{"formula": "RhCuO2", "sg": "P63/mmc, no. 194", "xc": "Boltzmann equation in the hybrid HSE06", "relative coherence contribution to the lattice thermal conductivity at room temperature (BTE, HSE06) [%]": 1.00, "κL anisotropy (max/min) at room temperature from the HSE06 phonon BTE": 1.22, "HSE06-BTE phonon thermal conductivity at room temperature, minimised over all directions [W/m·K]": 90.00, "mean frequency-normalised phonon linewidth at room temperature from HSE06 Boltzmann transport [%]": 0.40, "HSE06 lattice thermal conductivity κ_lat at room temperature, averaged over x, y and z [W/m·K]": 103.4}
{"formula": "AlIn2P3", "sg": "I-4m2, no. 119", "xc": "Boltzmann equation in the hybrid HSE06", "relative coherence contribution to the lattice thermal conductivity at room temperature (BTE, HSE06) [%]": 0.25, "κL anisotropy (max/min) at room temperature from the HSE06 phonon BTE": 1.42, "HSE06 lattice thermal conductivity along the least conductive direction at room temperature [W/m·K]": 28.6, "mean frequency-normalised phonon linewidth at room temperature from HSE06 Boltzmann transport [%]": 0.46, "average lattice thermal conductivity at room temperature from the Boltzmann transport equation (HSE06) [W/m·K]": 36.52}